According to r²SCAN+rVV10 shifted to the HSE06 gap, AuNaH<sub>3</sub> (P-1) has a calculated onset above band gap of 0.16 eV, an onset of direct absorption at 10 per μm of 2.78 eV, a direct absorption at 589 nm of 0.00 per μm and an efficiency of an ideal solar cell 0.5 μm thick by direct absorption of 8.0 %.
At the r²SCAN shifted to the HSE06 gap level, PuO<sub>2</sub>Cl<sub>2</sub> (Pnma) shows a calculated onset above band gap of 0.04 eV, an onset of direct absorption at 10 per μm of 2.57 eV, a direct absorption at 589 nm of 0.00 per μm and an efficiency of an ideal solar cell 0.5 μm thick by direct absorption of 12.9 %.
According to r²SCAN+rVV10 shifted to the HSE06 gap, Ba<sub>6</sub>Sb<sub>2</sub>AsN (P2<sub>1</sub>/c) has a calculated onset above band gap of 0.35 eV, an onset of direct absorption at 10 per μm of 2.19 eV, a direct absorption at 589 nm of 8.2 per μm and an efficiency of an ideal solar cell 0.5 μm thick by direct absorption of 23.6 %.
According to r²SCAN shifted to the HSE06 gap, Na<sub>2</sub>SiP<sub>2</sub> (Ibam) has a calculated onset above band gap of 0.84 eV, an onset of direct absorption at 10 per μm of 2.88 eV, a direct absorption at 589 nm of 0.057 per μm and an efficiency of an ideal solar cell 0.5 μm thick by direct absorption of 9.8 %.
At the r²SCAN shifted to the HSE06 gap+SOC level, Bi<sub>2</sub>Ba<sub>3</sub>Te<sub>2</sub>S<sub>4</sub> (R-3m) shows a calculated onset above band gap of 0.00 eV, an onset of direct absorption at 10 per μm of 1.60 eV, a direct absorption at 589 nm of 19 per μm and an efficiency of an ideal solar cell 0.5 μm thick by direct absorption of 10.7 %.
According to r²SCAN shifted to the HSE06 gap+SOC, BaBiTe2F (P4/nmm) has a calculated onset above band gap of 0.23 eV, a direct absorption at 589 nm of 46 per μm and an efficiency of an ideal solar cell 0.5 μm thick by direct absorption of 6.6 %.
At the r²SCAN+U shifted to the HSE06 gap level, VTi<sub>2</sub>MgO<sub>6</sub> (R3) shows a calculated onset above band gap of 0.13 eV, an onset of direct absorption at 10 per μm of 1.72 eV, a direct absorption at 589 nm of 31 per μm and an efficiency of an ideal solar cell 0.5 μm thick by direct absorption of 25.4 %.
According to r²SCAN+rVV10 shifted to the HSE06 gap, Ag<sub>3</sub>As<sub>11</sub> (Cm) has a calculated onset above band gap of 0.69 eV, an onset of direct absorption at 10 per μm of 1.89 eV, a direct absorption at 589 nm of 22 per μm and an efficiency of an ideal solar cell 0.5 μm thick by direct absorption of 15.1 %.